DFT results

formula  space group  case  theory  result  lab value
rhombohedral GaScZnO₄  No. 160  -  r²SCAN+rVV10  volume 11 Å³ per atom  -
TaReO2(PO4)2  P-1  -  r²SCAN  formation energy -2.4 eV per atom  -
hexagonal VMoS₂Se₂  No. 187  -  PBE+D3(BJ)  density of states within about 0.4 eV of the Fermi level 0.392 states/eV per atom; spin polarisation near the Fermi level -26.72 %; largest spin moment on one atom 0.635 μB  -
MgHgSe2  P3m1  -2.25% uniaxial strain along [1-100], other dimensions held  PW91  energy relative to the unstrained cell 3.114 meV/atom; uniaxial stress, positive in tension -1.491 GPa  -
α-Ta₂C  No. 164  +2% uniaxial strain parallel to [0001]  MACE-MPA-0 (machine-learned potential)  energy relative to the unstrained cell 6.882 meV/atom; uniaxial stress, positive in tension 7.870 GPa  -
tetragonal ordered Sc₀.₅In₀.₅N  No. 115  +2% equibiaxial strain in (001)  PBEsol  volume 15 Å³ per atom  -
monoclinic PbGe₂Se₂S  No. 9  -  a switching path (energies and Berry phases in r²SCAN+rVV10)  ideal switching field 12.9 MV/cm  -
hexagonal NbK₂H₆  No. 189  -  r²SCAN  density 2.70 g/cm³; energy above competing phases 55 meV/atom; cohesive energy 2.69 eV/atom  -
cubic MoTaBa₂O₆  No. 225  -  r²SCAN+U  formation energy -3.1 eV per atom  -
Cs2Tl2V2O7  P3m1  -  r²SCAN  volume 20 Å³ per atom  -
ZrTi2S6  C2/m  -  derived from perturbation theory for the dielectric response (r²SCAN)  largest principal Born charge of Zr 8.55 e; largest principal refractive index 3.85  -
tetragonal Sn₂TiO₄  No. 135  -  r²SCAN  volume 15 Å³ per atom  -
cubic ordered Mg₀.₇₅Zn₀.₂₅Se  No. 221  -  HSEsol  calculated least direct gap 0.30 eV; density 4.81 g/cm³; energy above competing phases 84 meV/atom  -
ceria (CeO₂)  -  +2% uniaxial strain parallel to [111]  SevenNet-0 (machine-learned potential)  energy relative to the unstrained cell 2.000 meV/atom; uniaxial stress, positive in tension 2.358 GPa  -
zinc-blende BP  -  -  PBEsol  lattice constant a 4.521 Å; density 3.004 g/cm³; mean distance to the nearest neighbour 1.958 Å  a = 4.538 Å (sphalerite, 298 K, low-temperature form), density = 2.97 g/cm³ (cubic, theoretical density)
trigonal BaSb₂O₆  No. 162  -  PBEsol  shear modulus (Hill average) 41.58 GPa; Young's modulus (Hill average) 108.6 GPa; elastic constant C11 205.1 GPa; elastic constant C12 99.26 GPa; elastic constant C13 50.90 GPa  -